Pd6 Sb1 Sc1 (P4/mmm); HSE; computed band gap including spin-orbit coupling 0.00 eV
Sr1 Tl2 (P6₃/mmc); r²SCAN; computed band gap including spin-orbit coupling 0.00 eV
Au2 In1 Y2 (P4/mbm); r²SCAN; computed band gap including spin-orbit coupling 0.00 eV
As2 Hf1 Sb2 Zr3 (P3m1); r²SCAN; computed band gap including spin-orbit coupling 0.00 eV